ordered ferroelectric HfZrO4, migration of the In interstitial, 3+ charge state by CCSD(T) embedded in RPA+ (remark: r2SCAN's barrier changed by +0.40 eV from the smaller supercell to the larger, so it may not be converged in the cell's size; r2SCAN's value in the smaller cell, where this and the later corrections are taken, differs from the larger cell's by 0.41 eV; this method missed its lab check) => migration barrier along [1 0 0] 2.29 eV
Fe6SiB2 [Immm] by r²SCAN => theoretical electronic band gap 0.0 eV
BaV2O6 [C222] by derived from HSE06, and from the study of self-trapping (r2SCAN, with the carrier's self-interaction removed), with any spin-orbit correction => theoretical band gap (including any spin-orbit correction) minus the self-trapped electron level depth 2.74 eV
trigonal SrMg2BiSb [#156] by r2SCAN+SOC (remark: The undoped crystal's own electrons and holes change the coefficient by 10 μV/K or more up to 10¹⁸ per cm³ at 900 K, and the second set's often at heavier doping and lower temperature too. Those values hang on the gap, and on giving electrons and holes the same relaxation time. r2SCAN usually makes a gap too narrow. HSE06 gives these bands a gap of 0.86 eV) => Seebeck coefficient at zero doping and 600 K with 1/τ(E) ∝ DOS(E) 441 uV/K, Seebeck coefficient at zero doping and 900 K with 1/τ(E) ∝ DOS(E) 254 uV/K
monoclinic Na2AlRhO4 [#12] by r²SCAN => bulk modulus 142 GPa
Sr2Zn3In [Fmmm] by r²SCAN => number of 3d electrons per zinc atom in filled states 10, Zn 3d-band center vs. EF (occupied states) -7.29 eV, number of 5s electrons per indium atom in filled states 1.7, In 5s-band center vs. EF (occupied states) -5.36 eV, number of 5p electrons per indium atom in filled states 3.5, In 5p-band center vs. EF (occupied states) -1.51 eV
monoclinic Co3Ir2Si5 [#12] by PBEsol => average volume per atom 12 Å^3/atom
monoclinic SrCu(SeO3)2 [#15] by r²SCAN => electron mass parallel to the b-axis 13 m_0
hexagonal NbMoGaC [#186] by r²SCAN => Im ε_inter at ħω = 3 eV 20, Im ε_inter at ħω = 5 eV 9.6
tetragonal CaAgF4 [#88] by r²SCAN => average volume per atom 14 Å^3/atom
tetragonal Co3Pt12Cu [#123] by r²SCAN => Fermi-level density of states g(EF) in the presence of SOC 0.85 per eV per atom, cohesion energy calculated with SO coupling 5.09 eV/atom
monoclinic ZrO2 [#14], complex of a Ta-for-Zr substitution and a Zr vacancy defect (Ta_Zr–Vac_Zr) by HSE06 => metastable (2-/-) double acceptor level above the valence band 2.16 eV, metastable (2-/-) double acceptor level below the conduction band 3.05 eV, metastable (3-/2-) triple acceptor level above the valence band 1.47 eV, metastable (3-/2-) triple acceptor level below the conduction band 3.73 eV
hexagonal Zr4ZnC2Bi [#187] by r²SCAN => cell length a 3.393 Å, c 14.38 Å, density 7.682 g/cc, ⟨dNN⟩ 2.503 Å, smallest first-neighbour distance of bismuth 3.143 Å, largest Bi–ligand distance in the first coordination shell 3.393 Å
Y3ZrN4 [Cmmm] by PBEsol => e-ph coupling constant 0.320, electron mean free path (EMFP) at room temperature 12.92 nm
triclinic Rb2MoAs2O9 [#2] by r2SCAN shifted to the HSE06 gap => RI at 589 nm (17° from the c axis) 1.74, RI at 589 nm (vibration direction 6° from a) 1.78, principal refractive index at 589 nm (33° from b) 1.86
tetragonal BaAgTeF [#129], Ba vacancy defect (Vac_Ba), growth conditions most conducive to defect formation by r2SCAN+rVV10 with HSE06 band edges (remark: further charges may be stable) => formation energy (charge -2, Fermi level at VBM) 2.22 eV
orthorhombic Cs4Ca2Cl4IBr3 [#38] by r²SCAN (remark: doubtful) => directional harmonic mean hole mass ⟨1/mh*⟩⁻¹ 1.855 m_0
Ag4AuIn [C2/m] by r²SCAN => elastic constant C44 38.4 GPa, elastic constant C55 22.7 GPa, elastic constant C66 38.8 GPa, elastic constant C15 14.6 GPa, elastic constant C25 -1.1 GPa, elastic constant C35 -16.9 GPa
monoclinic La4N2Te2S [#12] by r2SCAN+rVV10 and r2SCAN => position of the strongest Raman peak 545 1/cm, integrated intensity of the strongest Raman line as a percentage of the total 23, Raman efficiency dS/dΩ of the most intense line 1100 ×10⁻⁹ per cm per sr, total Raman scattering efficiency S 4700 ×10⁻⁹ per cm per sr, orientationally averaged clamped-ion permittivity 7.64
orthorhombic BaUSi2O8 [#63] by r²SCAN (remark: has imaginary modes) => electronic part of the relative permittivity (εel) 3.09, index of refraction 1.76, birefringence 0.046, below-gap reflectance 0.076, high-frequency polarizability α∞ 17.6 Å³ per formula unit, highest polar longitudinal optical phonon frequency 1258 1/cm
hexagonal Ho3CuSnS7 [#173] by r²SCAN => square of the largest thickness-shear coupling factor k 4.5 %, maximum e31,f of a clamped film 0.51 C/m², energy-harvesting figure of merit FOM_max 1.9 GPa
monoclinic Ca2InRuO6 [#14], calculated at 600 K by r²SCAN => heat-carrier mean free path (median) 15 nm, median phonon group velocity (heat-carrying modes) 3.4 km/s, median lifetime of heat-carrying phonons 3.8 ps
trigonal Rh3Sn2 [#164] by r²SCAN => 450 nm reflectance 48 %, 550 nm reflectance 52 %, 633 nm reflectance 52 %, 650 nm reflectance 52 %
orthorhombic YCuSnS3 [#63] by r²SCAN => b-axis hole effective mass 0.59 m_0, hole effective mass along the a axis 0.93 m_0, hole effective mass along [001] 2.9 m_0